DFT results

DFT (PBEsol) predicts that NaBH3 (C2/m, no. 12) (window: 1500 3000) has a frequency of the most intense Raman mode in the 1500–3000 cm⁻¹ range of 2216 1/cm, a Raman scattering efficiency of the strongest peak in the 1500–3000 cm⁻¹ range of 251.9 10⁻⁹ per cm and steradian, a total Raman efficiency S_tot in the 1500–3000 cm⁻¹ window without LO lines of 563.5 10⁻⁹ per cm and steradian, an integrated intensity of the strongest Raman peak between 1500 and 3000 cm⁻¹ relative to the whole spectrum of 34 % and an ω_max(Γ) without LO-TO splitting of 2230 1/cm.